HSE06 run on Al4CdSb4S [R3m, No. 160], (11-20) slab, terminated by Al4CdSb4S over Al4CdSb4S, from the bulk band edges finished: surface electron affinity = 3.85 eV
SCAN+rVV10 run on NbTa2O6 [P42/mnm, No. 136], (101) slab, 8.6 Å thick layer finished: surface electron affinity = 4.72 eV
r2SCAN run on Cu2Ca3O4Cl2 [I4/mmm, No. 139], (001) slab, terminated by Cl over Ca, from the bulk band edges finished: surface electron affinity = 5.24 eV
r²SCAN+U run on ScMoF6 [Fm-3m], (100) surface, ending in half a plane of F over ScMoF4 and 2 F, from the bulk band edges finished: surface electron affinity = 4.00 eV
HSE06 run on RuGaSbO6 [P42nm, No. 102], (100) slab, terminated by 3 O over GaRuSb, from the bulk band edges finished: surface electron affinity = 5.82 eV
HSE06 run on Al4Y2Sr6O15 [C2, No. 5], (001) slab, terminated by Sr over O, from the bulk band edges finished: surface electron affinity = -0.23 eV
r²SCAN+rVV10 run on C20H31N8O11V3Zn2 [P1, No. 1], (010) slab, terminated by C over O, 3 H (out of 4 H) and N, from the bulk band edges finished: surface electron affinity = 4.10 eV
r2SCAN run on Cu2Bi2O2TeSe [P4mm, No. 99], (100) slab, terminated by BiCuOSe over BiCuOTe, from the bulk band edges finished: surface electron affinity = 3.86 eV
r²SCAN+rVV10 run on Al2MgBa2As4 [C2/m, No. 12], (100) slab, terminated by As over Al, from the bulk band edges finished: surface electron affinity = 3.67 eV
r²SCAN+U run on Y2CuFeO6 [P21/c], (10-1) surface, ending in 2 O over O, from the bulk band edges finished: surface electron affinity = 4.98 eV
HSE06 run on CuAg2F4 [Cmmm, No. 65], (201) slab, terminated by F over Ag2CuF2, from the bulk band edges finished: surface electron affinity = 4.15 eV
HSE06 run on Zn(N3)2 [C2], (100) surface, ending in N over N, N and Zn, from the bulk band edges finished: surface electron affinity = 3.84 eV
r2SCAN run on Ca2HfPbO6 [P21/c], (010) surface, 8.7 Å film finished: surface electron affinity = 4.47 eV
r2SCAN run on perovskite SrTaO2N [I4/mcm], (100) surface, ending in O over SrTaN, from the bulk band edges finished: surface electron affinity = 3.56 eV
r2SCAN run on Ca2SiF8 [C2/m, No. 12], (010) slab, terminated by 2 F over Ca2SiF4, from the bulk band edges finished: surface electron affinity = 0.57 eV
HSE06 run on Ge8Se7S [P-1, No. 2], (001) slab, terminated by 4 Ge over 4 Se, from the bulk band edges finished: surface electron affinity = 3.59 eV
r2SCAN run on Fe3Sr2O3Se2 [Pbam, No. 55], (100) slab, terminated by O over Fe and SrSe, from the bulk band edges finished: surface electron affinity = 2.94 eV
HSE06 run on C6H12Ga4O18P6 [P-1, No. 2], (010) slab, terminated by Ga over O, from the bulk band edges finished: surface electron affinity = 1.88 eV
HSE06 run on half-Heusler SnCoTa, (100) slab, terminated by half a layer of Co over TaSn, from the bulk band edges finished: surface electron affinity = 3.21 eV
r2SCAN run on alpha-iron tetraphosphide [P21/c, No. 14], (001) slab, terminated by 2 P over Fe, from the bulk band edges finished: surface electron affinity = 4.08 eV
HSE06 run on Sn5TeSe4 [I4, No. 79], (100) slab, terminated by Se over Sn, from the bulk band edges finished: surface electron affinity = 3.87 eV
HSE06 run on La3BO3N2 [Pnma, No. 62], (101) slab, terminated by LaN over O, from the bulk band edges finished: surface electron affinity = 1.78 eV